Computed values

L21 TiFe2Ga, -0.75% biaxial strain in the (001) plane by PBEsol+DMFT -> electronic heat capacity coefficient γ 23.352 mJ/(mol K²)
polydymite (Ni3S4) by DFT (r2SCAN) -> vibrational entropy (50 K) 7.0 J/(mol K), vibrational entropy (100 K) 36.4 J/(mol K), vibrational entropy (200 K) 107.1 J/(mol K), vibrational entropy (298 K) 163.8 J/(mol K), vibrational entropy (600 K) 277.2 J/(mol K), vibrational entropy (1000 K) 364.7 J/(mol K); vs experimental value: standard entropy = 186.6 J/(mol K) (298 K)
NiWSe4 in P2/c by PBEsol+DMFT -> electronic heat capacity coefficient γ 10.914 mJ/(mol K²)
La(H2PO2)3 in P-1 by DFT (r2SCAN) -> vibrational entropy (50 K) 24 J/(mol K), vibrational entropy (100 K) 77 J/(mol K), vibrational entropy (200 K) 174 J/(mol K), vibrational entropy (298 K) 248 J/(mol K), vibrational entropy (600 K) 422 J/(mol K), vibrational entropy (1000 K) 586 J/(mol K)
La4CoSi in P-1 by DFT (r2SCAN) -> energy above hull 62 meV/atom, cohesive energy 4.46 eV/atom, states at Fermi level 0.78 per eV per atom, unenhanced Sommerfeld coefficient 11.10 mJ/(mol K²), density 6.06 g/cm³
LaAu5 in F-43m by DFT (r2SCAN) -> energy above hull 25 meV/atom, cohesive energy 4.04 eV/atom, states at Fermi level 0.51 per eV per atom, unenhanced Sommerfeld coefficient 7.14 mJ/(mol K²), density 15.25 g/cm³, formation energy with spin-orbit coupling -0.542 eV/atom
Zr2BiP in R3m by DFT (r2SCAN) -> energy above hull 44 meV/atom, cohesive energy 5.34 eV/atom, states at Fermi level 0.09 per eV per atom, unenhanced Sommerfeld coefficient 0.88 mJ/(mol K²), density 7.96 g/cm³, formation energy with spin-orbit coupling -1.065 eV/atom
Cs4Au2BiSb in Amm2 by r2SCAN+rVV10 -> vibrational entropy (50 K) 147.2 J/(mol K), vibrational entropy (100 K) 264.0 J/(mol K), vibrational entropy (200 K) 396.0 J/(mol K), vibrational entropy (298 K) 474.4 J/(mol K), vibrational entropy (600 K) 613.6 J/(mol K), vibrational entropy (1000 K) 715.2 J/(mol K)
LuCoPO in P4/nmm, +0.75% biaxial strain in the (001) plane by PBEsol+DMFT -> electronic heat capacity coefficient γ 9.348 mJ/(mol K²)
Sc6Ir5Al in Immm by DFT (r2SCAN) -> energy above hull 29 meV/atom, cohesive energy 6.30 eV/atom, states at Fermi level 0.13 per eV per atom, unenhanced Sommerfeld coefficient 3.7 mJ/(mol K²), density 10.28 g/cm³, formation energy with spin-orbit coupling -1.005 eV/atom
ZnVO3 in Pnma by r2SCAN+U -> vibrational entropy (50 K) 5.0 J/(mol K), vibrational entropy (100 K) 21.0 J/(mol K), vibrational entropy (200 K) 60.0 J/(mol K), vibrational entropy (298 K) 94.5 J/(mol K), vibrational entropy (600 K) 170.0 J/(mol K), vibrational entropy (1000 K) 231.0 J/(mol K)
La4AuGa3 in Pmm2 by DFT (r2SCAN) -> energy above hull 44 meV/atom, cohesive energy 4.16 eV/atom, states at Fermi level 0.81 per eV per atom, unenhanced Sommerfeld coefficient 15.28 mJ/(mol K²), density 7.14 g/cm³, formation energy with spin-orbit coupling -0.711 eV/atom
Y3O2N in Pnma by DFT (r2SCAN) -> energy above hull 94 meV/atom, cohesive energy 6.53 eV/atom, states at Fermi level 0.27 per eV per atom, unenhanced Sommerfeld coefficient 3.78 mJ/(mol K²), density 6.16 g/cm³
rock-salt ZrN in Fm-3m by DFT (r2SCAN) -> specific heat at 300 K 0.388 J/(g K), electrons part of heat capacity 0.4 J/(mol K)
ZrTeSeS in P21/m by r2SCAN+rVV10 -> energy above hull 53 meV/atom, cohesive energy 4.77 eV/atom, states at Fermi level 0.06 per eV per atom, unenhanced Sommerfeld coefficient 0.52 mJ/(mol K²), density 5.58 g/cm³, formation energy with spin-orbit coupling -1.207 eV/atom
Ag3HfBr2F6 in C2/m by DFT (r2SCAN) -> energy above hull 45 meV/atom, cohesive energy 4.06 eV/atom, states at Fermi level 0.36 per eV per atom, unenhanced Sommerfeld coefficient 10.2 mJ/(mol K²), density 5.86 g/cm³, formation energy with spin-orbit coupling -2.149 eV/atom